compound	method	direct absorption at 589 nm [per μm]	efficiency of an ideal solar cell 0.5 μm thick by direct absorption [%]
cubic scandium mononitride	r²SCAN shifted to the HSE06 gap	10	7.9